{"compound": "NiSnTeO6", "space_group": "P-31c", "method": "r2SCAN+U", "single-crystal elastic constant C11 [GPa]": 309, "single-crystal elastic constant C12 [GPa]": 150, "single-crystal elastic constant C13 [GPa]": 76.3, "single-crystal elastic constant C33 [GPa]": 173, "single-crystal elastic constant C44 [GPa]": 59.3, "single-crystal elastic constant C15 [GPa]": -11.7}
{"compound": "Ag₄IBrCl₂", "space_group": "I4̄", "method": "r2SCAN+rVV10", "theoretical band gap Eg [eV]": 1.5}
{"compound": "Sr₂CuGe₃", "space_group": "Fmmm", "method": "r2SCAN", "DOS at EF [per eV per atom]": 0.13}
{"compound": "Zr3InN", "space_group": "C2/m", "method": "r2SCAN", "Vzz at the In nucleus [×10²¹ V/m²]": -11.3, "EFG asymmetry parameter η at the In site": 0.94, "modulus of the indium nuclear quadrupole coupling e²Qq/h [MHz]": 211, "In NQR frequency ν_NQR (highest line) [MHz]": 32.6, "Vzz at the N nucleus [×10²¹ V/m²]": 0.25, "EFG asymmetry parameter η at the N site": 0.12}